With r2SCAN meta-GGA, we obtain for cubic Rh₄Mn₃Hf in Im3̄m a mean atomic volume of 14.8 Å3/atom. Calculations on tetragonal V₂YLaO₈ in I4̄m2 with r2SCAN meta-GGA yield a dominant Raman mode frequency of 378 cm-1, a percentage share of the strongest Raman line in the spectrum's area of 25, a scattering efficiency of the strongest Raman line of 260 ×10⁻⁹ per cm per sr, a total Raman scattering efficiency of 1100 ×10⁻⁹ per cm per sr and an average high-frequency dielectric constant ε∞ of 3.95.